formula & space group & theory & result \\
\hline
BaSrFeBiO6 & F-43m & CHGNet 0.3.0 (machine-learned potential) & cell volume (Z = 4) 573.2 Å³ \\
rhombohedral RbBiSe$_{2}$ & R$\bar{3}$m, #166 & r²SCAN+rVV10 & cell volume (hexagonal axes) 379.3 Å³; number of atoms in the cell 12 \\